Simulation summary

DFT-r2SCAN predicts that Zr2IrAl3 (space group R-3m) has a formation energy from the elements of -0.83 eV per atom. r²SCAN+rVV10 gives single-layer antimonene/PtTe2 an unrelaxed W_sep of 0.334 J m⁻², an interlayer spacing at the contact of 3.041 Å, a contact work function of 4.429 eV and a vacuum level (VL) shift due to the added sheet of -0.094 eV. r²SCAN with HSE06 band edges gives a vacancy on the Al sublattice (VAl) in InAl7N8 (space group Cm) (Wyckoff site 2a, x = 0.09, y = 0, z = 0.67) a (2-/3-) triple acceptor level above the valence band of 2.88 eV and a (2-/3-) triple acceptor level below the conduction band of 1.66 eV. DFT-r2SCAN predicts that BaNd2Sc2O7 (space group P42/mnm) has a m*_DOS (electrons) of 1.3 mₑ, a CB effective density of states at 300 K of 3.5e+19 per cm³, a CB1–CB2 separation of 0.00 eV, a hole effective mass of 5.5 mₑ, a hole DOS mass m_dh of 8.9 mₑ and a VB effective density of states at 300 K of 6.7e+20 per cm³. r²SCAN+rVV10 gives Zn2TeS (space group P-4m2) a V/N of 23.5 Å3/atom. r²SCAN+rVV10 predicts that the (01-12) surface plane of caesium hexafluoroplatinate(IV) (space group P-3m1) has a surface energy σ of 0.27 J m⁻². r²SCAN+rVV10 with HSE06 band edges gives cubic CdS (110) on top of Bi2Al4O9 (100) a valence band step from Bi2Al4O9 to CdS of 0.886 eV and a conduction band step from Bi2Al4O9 to CdS of -0.864 eV. r²SCAN+D3(BJ)-ATM gives BaCaGa4O8 (space group Imm2) (under 15 GPa) an average electronic part of the relative permittivity of 3.412 and a long-wavelength refractive index n_∞ averaged over polarisation directions of 1.847. r²SCAN+U predicts that Ce3NpO8 (space group R-3m) has a d_NN(Np–O) of 2.34 Å and a d_NN(Ce–O) of 2.35 Å. perturbation theory (r²SCAN) predicts that NaInSb3As (space group Pnma) (temperature: 300, bands: hse06, carriers: electrons, doping: 19) has a clamped-ion permittivity ε_∞ used for AMSET transport calculations of 12.4. DFT-r2SCAN predicts that YCo6P4 (space group P-6m2) has a V/N of 11.7 Å3/atom. r²SCAN with HSE06 band edges gives a Ge self-interstitial (Ge_i) in trigonal potassium germanium fluoride an emission FWHM at 300 K for hole capture in charge state 0 of 0.78 eV. DFT-r2SCAN predicts that Ca4N2ClI (space group P-6m2) (-2% uniaxial strain along [11-20]) has a V/N of 20.6 Å3/atom. DFT-r2SCAN gives GaB3As3Sb (space group Cm) an electronic DOS in a window of about ±0.2 eV centered on the Fermi energy of 0.079 states/eV per atom. r²SCAN+U+rVV10 gives Rb2CaCoCl6 (space group R-3m) a d_NN(Co–Cl) of 2.44 Å, a d_NN(Ca–Cl) of 2.67 Å and a d_NN(Rb–Cl) of 3.60 Å. r²SCAN+rVV10 predicts that ZnAl2Te2Se2 (space group P1) (at T = 300 K) has a phonon frequency below which 50% of the heat is carried for a grain size of 100 nm of 48 cm⁻¹ and a phonon frequency below which 90% of the heat is carried for a grain size of 100 nm of 95 cm⁻¹. DFT-r2SCAN gives La3Ni7Si4 (space group C2/m) an electronic density of states at the Fermi level N(E_F) of 0.75 per eV per atom. DFT-r2SCAN predicts that Ir5InGa4 (space group P4/mmm) has a N(E_F) with SOC of 0.28 per eV per atom. r²SCAN+U predicts that Na2NiZr(P2O7)2 (space group P1) has a critical temperature for antiferromagnetic order of 2.8 K, a mean-field ordering temperature of 6.7 K, a Curie–Weiss θ of -6.7 K, a total magnon bandwidth W_mag of 1.8 meV, a spin-wave velocity v_sw (maximum) of 1.5 km/s and a minimum magnon velocity v_min of 0.08 km/s. DFT-PBEsol predicts that Cu2PtNiAl4 (space group Imma) has a V/N of 13.0 Å3/atom. DFT-r2SCAN predicts that the (0001) surface of D019 Ti3In (space group P63/mmc) (ending in Ti3In over Ti3In) has a WF of 4.28 eV. r²SCAN+rVV10 with HSE06 band edges gives Pbam Bi2Al4O9(100) on F-43m InSb(110) a valence band step from InSb to Bi2Al4O9 of -1.29 eV and a conduction band step from InSb to Bi2Al4O9 of 2.48 eV. DFT-HSE06 gives a vacancy on the S sublattice adjacent to a substitutional Cl impurity at the S site (VS–ClS) in zinc-blende ZnS (space group F-43m) (remark: the host may rearrange around Cl_S–v_S(-1)) an E_b for Cl_S^{+} + V_S^{2-} -> (Cl_S–V_S)^{-} (positive means attraction) of 1.15 eV. DFT-HSE06 predicts that Li4PN3 (space group Cc) has a computed VBM–CBM gap of 3.47 eV. DFT (LDA) predicts that CoPtO4 (space group I41md) (magnetic ordering: ferromagnetic) has an electronic DOS in a window of about ±0.4 eV centered on the Fermi energy of 0.684 states/eV per atom, a spin polarization ratio near the Fermi energy of -5.47 % and a maximum local spin moment of 0.986 Bohr magnetons. DFT-r2SCAN predicts that AgPd2O3 (space group P-3m1) has an EFG V_zz (Ag) of -4.03 ×10²¹ V/m², a η_Q(Ag) of 0.00, an EFG V_zz (O) of -4.75 ×10²¹ V/m², a η_Q(O) of 0.91, a magnitude of C_Q(O) of 2.94 MHz and a position of the highest-frequency peak in the oxygen NQR spectrum of 0.789 MHz. r²SCAN+rVV10 gives Cu2InTe2S (space group Cc) an intraband plasma frequency of 2.61 eV, a Fermi-surface rms average of v_F of 3.65 ×10⁵ m/s, a figure of merit ρ_0λ of 28.6 ×10⁻¹⁶ Ω m², a min. plasma freq. of 2.38 eV, a ħω_p (max) of 2.96 eV and a resistivity–mean free path product along the best axis of 22.1 ×10⁻¹⁶ Ω m². the learned potential PET-MAD, at its own relaxed structure and not DFT's predicts that Ta4F (space group Pmmn) has an equilibrium volume predicted by a machine-learned interatomic potential of 17.20 Å3/atom, an E_f (MLIP energies, MLIP-relaxed geometries) of -0.676 eV per atom and a ML-potential decomposition energy (negative if stable, all structures relaxed with the same potential) of 162 meV atom⁻¹. DFT-HSE06 predicts that K5AmO6 (space group C2/m) has a computed VBM–CBM gap of 2.07 eV. DFT-r2SCAN predicts that Cu3Te2 (space group P4mm) has a R at λ = 450 nm of 40 %, a R at λ = 550 nm of 36 %, a R at λ = 633 nm of 22 % and a R at λ = 650 nm of 19 %. DFT-r2SCAN gives CoPt2 (space group I4/mmm) a largest local moment of 2.26 Bohr magnetons, a net magnetization of 0.76 T, a spin polarization ratio at the Fermi energy (absolute value) of 45 % and an energy advantage of parallel spin alignment over the best alternative arrangement of 39 meV per magnetic atom. DFT-r2SCAN predicts that CuInSn (space group R-3m) has an a-axis length of 4.493 Å, a lattice parameter c of 22.00 Å, a theoretical density of 7.696 g/cm³ and a mean nearest-neighbour distance of 2.730 Å.